crystal; symmetry; method; remark; result
RbCrVCl6; P312, trigonal; HSE06; another spin order may be lower; magnetic moment per formula unit 6.00 μB
Cs4FeS2I2; Cmmm; r2SCAN+rVV10; -; total magnetic moment 0.00 μB per formula unit
Sr2LaSbO6; P21/c; r2SCAN; -; total magnetization per formula unit 0.00 μ_B
Ca5Zn3; I4/mcm, tetragonal; r2SCAN; -; net magnetic moment 0.41 μB per formula unit